Calculated properties

MgAl$_2$GeAs$_4$ (space group I$\bar{4}$) / r2SCANh / total spin moment per formula unit 0.00 μB
ErY$_3$Cu$_4$Ge$_4$ (space group P6$_3$mc) / r2SCAN+rVV10 (remark: 4f moments left out) / total spin moment per formula unit 0.00 μB
Sr2SnIrO6 (space group C2/m) / BEEF-vdW (remark: another spin order may be lower) / total spin moment per formula unit 0.97 μB
Cs4Cu3AuSi4S12 (space group C2) / r2SCAN+rVV10 / total spin moment per formula unit 0.00 μB
AgCoSe$_2$ (space group I$\bar{4}$2d) / r2SCAN / total spin moment per formula unit 0.00 μB
TlMnAcBr$_6$ (space group P$\bar{3}$1c) / r2SCAN+U+rVV10 / total spin moment per formula unit 0.00 μB
Pb3Zn17S17 (space group P3m1) / PBEsol / total spin moment per formula unit 0.00 μB
NaMgSb (space group P4/nmm) / HSEsol / total spin moment per formula unit 0.00 μB